GGA-PBEsol predicts that monoclinic Ni3Ag2In [C2] has a cell volume V of 167.3 Å³ and a number of atoms in the cell of 12.